Ti3NbFe2 [P4/mmm] by DFT (PBEsol) => K0 181 GPa
monoclinic ScOF [P21/c], electrons by r2SCAN+SOC => peak thermoelectric power factor per relaxation time at 300 K 16 ×10¹⁰ W/(m K² s), peak thermoelectric power factor per relaxation time at 600 K 29 ×10¹⁰ W/(m K² s), peak thermoelectric power factor per relaxation time at 900 K 32 ×10¹⁰ W/(m K² s)
SrNb₂O₆ [#14], Li at the Sr position by hybrid DFT (HSE06) => charge-state transition level (2+/3+) referenced to the VBM 1.14 eV, charge-state transition level (2+/3+) under the CBM 3.39 eV
Zr2Mn3Ga [P63/mmc] by DFT (r2SCAN) => largest atomic magnetic moment 3.47 μ_B, saturation magnetization 0.00 T, spin polarization ratio at the Fermi energy (absolute value) 0.00 %, energy of the lowest non-ferromagnetic order relative to the ferromagnetic state -35 meV per magnetic atom
Ga₄GeSb₂Te [#121] by Boltzmann equation in r2SCAN+rVV10 => r2SCAN BTE coherent share of κ_lat at 300 K 1.00 %, max/min LTC anisotropy at 300 K (DFT-r2SCAN + BTE) 1.14, 300 K lattice thermal conductivity (LTC) in the lowest-κ direction from r2SCAN Boltzmann transport calculations 12.33 W/(m K), mean ratio of phonon line width to phonon frequency at 300 K (DFT-BTE, r2SCAN) 0.80 %, Tr(κL)/3 at 300 K from DFT (r2SCAN) and the Boltzmann transport equation 13.46 W/(m K)
FeC₆H₂O₄N₂·2H₂O [#2] by r2SCAN+rVV10 => √⟨u²⟩ per Cartesian component for Fe at 0 K 0.049 Å, √⟨u²⟩ per Cartesian component for C at 0 K 0.059 Å, √⟨u²⟩ per Cartesian component for O at 0 K 0.070 Å, √⟨u²⟩ per Cartesian component for N at 0 K 0.058 Å, √⟨u²⟩ per Cartesian component for H at 0 K 0.134 Å
MnCoRh₄Ga₂ [#123] by DFT (r2SCAN) => Drude plasma energy ħΩ_p 4.09 eV, vF,rms 5.89 ×10⁵ m/s, electrical resistivity times electron MFP 21.9 ×10⁻¹⁶ Ω m², minimum plasma energy ħω_p 3.99 eV, ωp,max 4.13 eV, ρλ along the most favorable axis 21.4 ×10⁻¹⁶ Ω m²
Ag₂CdSnSe₄ [#40] by SCAN+rVV10 (remark: doubtful: it includes the strain energy of another functional's geometry) => E − E(I-42m ordering) 82.32 meV/atom